DFT results

Compound	Symmetry	Theory	Computed spin-resolved band gap (one channel) [eV]
SnYBa₂O₆	Fm3̄m	HSE06 hybrid DFT	6.46